hexagonal Co₅Pt in #189 by DFT (PBE) -> total spin moment 8.80 μB/formula unit
tetragonal VFeRh₄Zn₂ in #123 by DFT (r2SCAN) -> total spin moment 5.03 μB per formula unit